- lead bismuth oxide (Pb3Bi2O8) in C2/m, #12: HSE06 hybrid DFT calculated minimum direct energy gap 2.46 eV, calculated band gap with SOC 2.24 eV, calculated direct band gap with SOC 2.37 eV
- K3TlCl6 in P21/c: HSE06 hybrid DFT calculated minimum direct energy gap 4.00 eV, calculated band gap with SOC 3.95 eV, calculated direct band gap with SOC 4.00 eV